Calculated properties

1. La₄SbBi₃ (Pm-3m): PET-OMAD-S+D3(BJ) (machine-learned potential) unit cell volume 269.3 Å³, number of atoms in the cell 8
2. BiGa₂AlP₄ (Pm): PBE cell volume V 185.9 Å³, number of atoms in the cell 8
3. Ba2B2O3F4 (R32): HSE06 cell volume (hexagonal axes, Z = 3) 444.5 Å³
4. Ca₃Bi₂O (Pbam): r2SCAN+rVV10 unit cell volume (24 atoms) 633.8 Å³
5. Co₅PbGe (P4/mmm): LDA unit-cell volume (7 atoms) 88.36 Å³
6. HfTiMo (Cmcm): PBE unit-cell volume (24 atoms) 437.8 Å³
7. InAl₅P₆ (Pmm2): PET-MAD-S 1.6 (machine-learned potential) cell volume (Z = 1) 255.7 Å³
8. Al₂PAs (P3m1): PET-MAD-S 1.6 (machine-learned potential) unit-cell volume 86.94 Å³, number of formula units Z 1, volume per atom 21.73 Å³
9. Os₂BeB (P-6m2): r2SCAN unit cell volume (4 atoms) 43.12 Å³, volume per atom 10.78 Å³
10. Pd₃Zn₂O₈ (C2/m): HSE06 unit cell volume (26 atoms) 291.5 Å³, volume per atom 11.21 Å³
11. Sc₂ZrIn (I-4m2): PBEsol unit cell volume (Z = 2) 173.9 Å³, volume per atom 21.73 Å³
12. Ca₄Se₃ (R-3m): r2SCAN+rVV10 cell volume (hexagonal axes) 601.0 Å³, number of atoms in the cell 21, volume per atom 28.62 Å³
13. BaCdBi₂ (I4/mmm): r2SCAN cell volume V 549.9 Å³, number of formula units Z 4
14. LiIrAl₂ (Fm-3m): PET-OMAD-S (machine-learned potential) unit cell volume (16 atoms) 214.9 Å³
15. Hf₂Zr₂O (P4/mmm): r2SCAN cell volume V 92.50 Å³, number of atoms in the cell 5
16. HgBr (I4/mmm): HSE06+D3 cell volume V (8 atoms) 236.9 Å³